DFT results

Calculations on Pb₃MgSe₂Te₂ (space group R3m, no. 160) (biaxially strained by +2% in the (10-10) plane) with SevenNet-0 (machine-learned potential) (remark: without LO-TO splitting) yield a highest phonon wavenumber at q = 0 (without LO–TO splitting) of 203 cm^-1. Calculations on Sn8PbSi (space group I-4) with LDA (remark: without LO-TO splitting) yield a highest phonon wavenumber at q = 0 (without LO–TO splitting) of 320 cm^-1. Calculations on intermetallic Ag₃CuAl₄ (space group Pmmm, no. 47) with PET-OMat-S (machine-learned potential) (remark: without LO-TO splitting) yield a highest phonon wavenumber at q = 0 (without LO–TO splitting) of 288 cm^-1. With r2SCAN+rVV10, we obtain for the zinc gallium aluminum telluride ZnGaAlTe₄ (space group I-4, no. 82) (remark: without LO-TO splitting) a highest phonon wavenumber at q = 0 (without LO–TO splitting) of 317 cm^-1.